crystal, space group, method, result
LaRhAs, I4_1md, r²SCAN, unscreened plasma energy of the conduction electrons 3.04 eV; lowest bare plasma energy over all polarisations 2.45 eV; energy of the lowest-lying plasmon 13.55 eV; absorptance averaged over the solar spectrum in the opaque limit 51 %; visible light transmittance of a 10 nm film 28 %; spectral width of the hyperbolic regime 0.00 eV
ScMgPtCu, F-43m, r²SCAN, "unscreened plasma energy of the conduction electrons 6.22 eV; energy of the lowest-lying plasmon 12.87 eV; Q_LSP (−ε′/ε″) at 633 nm 1.2; absorptance averaged over the solar spectrum in the opaque limit 32 %; visible light transmittance of a 10 nm film 51 %; mean ε2 over 800–2500 nm (interband only, no Drude term) 31"
SrRu2Ge3, Cmcm, r²SCAN, unscreened plasma energy of the conduction electrons 3.76 eV; lowest bare plasma energy over all polarisations 3.57 eV; energy of the lowest-lying plasmon 16.84 eV; Q_LSP (−ε′/ε″) at 633 nm 0.16; absorptance averaged over the solar spectrum in the opaque limit 45 %; visible light transmittance of a 10 nm film 36 %
CoZnGe, P4/nmm, r²SCAN, unscreened plasma energy of the conduction electrons 4.84 eV; lowest bare plasma energy over all polarisations 4.77 eV; energy of the lowest-lying plasmon 16.66 eV; absorptance averaged over the solar spectrum in the opaque limit 47 %; visible light transmittance of a 10 nm film 32 %; spectral width of the hyperbolic regime 0.00 eV
ScTi5C6, C2/m, r²SCAN, unscreened plasma energy of the conduction electrons 4.61 eV; lowest bare plasma energy over all polarisations 4.54 eV; energy of the lowest-lying plasmon 11.91 eV; Q_LSP (−ε′/ε″) at 633 nm 0.01; absorptance averaged over the solar spectrum in the opaque limit 46 %; visible light transmittance of a 10 nm film 35 %
Ti3GaB4, Pmmm, r²SCAN, unscreened plasma energy of the conduction electrons 3.13 eV; lowest bare plasma energy over all polarisations 2.64 eV; energy of the lowest-lying plasmon 20.80 eV; absorptance averaged over the solar spectrum in the opaque limit 46 %; visible light transmittance of a 10 nm film 25 %; spectral width of the hyperbolic regime 0.00 eV
Ca2AgGa, Fm-3m, r²SCAN, "unscreened plasma energy of the conduction electrons 5.51 eV; energy of the lowest-lying plasmon 11.05 eV; Q_LSP (−ε′/ε″) at 633 nm 0.41; absorptance averaged over the solar spectrum in the opaque limit 34 %; visible light transmittance of a 10 nm film 45 %; mean ε2 over 800–2500 nm (interband only, no Drude term) 19"
La2AgZn4Al3, P-4m2, r²SCAN, unscreened plasma energy of the conduction electrons 4.48 eV; lowest bare plasma energy over all polarisations 4.21 eV; energy of the lowest-lying plasmon 12.71 eV; Q_LSP (−ε′/ε″) at 633 nm 0.13; absorptance averaged over the solar spectrum in the opaque limit 40 %; visible light transmittance of a 10 nm film 23 %
CeZn2Ga2, I4/mmm, r²SCAN, unscreened plasma energy of the conduction electrons 4.54 eV; lowest bare plasma energy over all polarisations 3.96 eV; energy of the lowest-lying plasmon 13.52 eV; absorptance averaged over the solar spectrum in the opaque limit 39 %; visible light transmittance of a 10 nm film 18 %; spectral width of the hyperbolic regime 0.00 eV
Zr3Ni2PtZn3, P-62m, r²SCAN, unscreened plasma energy of the conduction electrons 3.76 eV; lowest bare plasma energy over all polarisations 3.18 eV; energy of the lowest-lying plasmon 14.46 eV; absorptance averaged over the solar spectrum in the opaque limit 42 %; visible light transmittance of a 10 nm film 17 %; spectral width of the hyperbolic regime 0.00 eV
La3Pd, Pnma, r²SCAN, unscreened plasma energy of the conduction electrons 2.05 eV; lowest bare plasma energy over all polarisations 1.92 eV; energy of the lowest-lying plasmon 10.64 eV; Q_LSP (−ε′/ε″) at 633 nm 0.74; absorptance averaged over the solar spectrum in the opaque limit 33 %; visible light transmittance of a 10 nm film 30 %
WMoB, Fmmm, r²SCAN, "unscreened plasma energy of the conduction electrons 5.88 eV; lowest bare plasma energy over all polarisations 5.54 eV; absorptance averaged over the solar spectrum in the opaque limit 40 %; visible light transmittance of a 10 nm film 18 %; spectral width of the hyperbolic regime 0.00 eV; mean ε2 over 800–2500 nm (interband only, no Drude term) 30"